DFT results

Formula  Space group  Method  Result
double perovskite NbScBa$_2$O$_6$  -  CHGNet 0.3.0 (machine-learned potential)  volume of the conventional unit cell (40 atoms) 579.0 Å³
K2CdSiSe4  I-42m  r²SCAN  unit-cell volume (16 atoms) 515.8 Å³
CuAuPtFe  I$\bar{4}$m2, no. 119  DFT-LDA  unit cell volume 108.0 Å³; number of atoms in the cell 8
Cu$_2$CaSi  P6$_3$/mmc, no. 194  GGA-PBEsol  volume of the conventional unit cell (8 atoms) 139.0 Å³
Rh$_5$FeMg$_2$B$_2$  P4/mbm, no. 127  r²SCAN  unit-cell volume (Z = 2) 252.8 Å³; volume per atom 12.64 Å³
YNaSe$_2$  P$\bar{3}$m1, no. 164  HSE  unit cell volume 104.1 Å³; number of atoms in the cell 4
L12 SnPt$_3$  Pm$\bar{3}$m, no. 221  r2SCAN+rVV10  unit cell volume (4 atoms) 64.64 Å³
Rh$_2$Li$_2$C  P4/mmm, no. 123  r²SCAN  unit cell volume (Z = 1) 63.60 Å³
Eu$_2$CN$_2$Cl$_2$  C2/m, no. 12  r²SCAN  cell volume V 287.1 Å³; number of atoms in the cell 14
Pd$_3$NiNb$_4$Ta$_4$  I4mm, no. 107  AM05  cell volume (24 atoms) 388.5 Å³; volume per atom 16.19 Å³
ZnFe$_2$Sc$_3$  P4/mmm, no. 123  r²SCAN  unit cell volume (6 atoms) 105.3 Å³
Cs$_2$GeP$_2$  Ibam, no. 72  DFT-LDA  volume of the conventional unit cell (Z = 4) 635.7 Å³; volume per atom 31.78 Å³